Calculated properties

## NiAs-type BaO
an optimally tuned hybrid (PBE-based, with a spin-orbit correction) results
computed excess of the least direct gap over the band gap, by the optimally tuned hybrid: 0.00 eV

## Li4Sr2BiSbI2 [R3m]
an optimally tuned hybrid (PBE-based, with a spin-orbit correction) results
computed excess of the least direct gap over the band gap, by the optimally tuned hybrid: 1.13 eV

## BeCdSe2 [I-42d]
an optimally tuned hybrid (PBE-based, with a spin-orbit correction) results
computed excess of the least direct gap over the band gap, by the optimally tuned hybrid: 0.00 eV